r2SCAN run on rhombohedral Sr₂Rh₃Ga (#166) finished: field gradient Vzz (Sr) = 1.69 ×10²¹ V/m², field gradient's asymmetry (Sr) = 0.00, quadrupole coupling size (Sr) = 12.5 MHz, highest NQR line (Sr) = 2.08 MHz, field gradient Vzz (Rh) = -7.95 ×10²¹ V/m², field gradient's asymmetry (Rh) = 0.41
r2SCAN run on Y2NiPt (Pmc21) finished: interband ε2 (0.5 eV) = 35, interband ε2 (0.75 eV) = 47, interband ε2 (1 eV) = 37, interband ε2 (1.25 eV) = 29, interband ε2 (1.5 eV) = 25, interband ε2 (2 eV) = 18
r²SCAN+rVV10 run on monoclinic Fr₅PaSe₅ (#12) finished: energy above hull = 26 meV/atom, density = 6.30 g/cm³, formation energy with spin-orbit coupling = -1.396 eV/atom
PBEsol+DMFT at 600 K with a fixed double counting, paramagnetic run on rhombohedral Th₂TcMn₃ (#166), double counting: fixed, kelvin: 600 finished: paramagnet's gap by DMFT = 0.0 eV, paramagnet's largest lasting local moment along one axis by DMFT = 3.00 μB, largest instantaneous local moment along one axis by DMFT = 3.31 μB
r²SCAN+U run on NH4NaMnP2O7·3H2O (Cc) finished: bulk over shear modulus = 1.80, longitudinal sound speed = 5.82 km/s, transverse sound speed = 3.29 km/s, mean sound speed = 3.66 km/s, Debye temperature = 527 K, minimum lattice thermal conductivity = 1.6 W/(m K)
r2SCAN run on TiPd2Au4 (C2/m) finished: elastic constant (C11) = 213 GPa, elastic constant (C12) = 155 GPa, elastic constant (C13) = 126 GPa, elastic constant (C22) = 218 GPa, elastic constant (C23) = 154 GPa, elastic constant (C33) = 223 GPa
r²SCAN with HSE06 band edges run on Bi3In5S12 (C2/m), Mg on In's site, site 2c at 0 0 0.5, in the growth that favours it most (remark: further charges may be stable) finished: formation energy with Fermi level in mid gap = 0.13 eV
r2SCAN run on h-BN (#194), vacant B site paired with a C-on-N substitution (Va_{B}–C_{N}) (remark: C_N–v_B can rearrange into a lower defect) finished: transition level above valence band (-1/-2) = 2.99 eV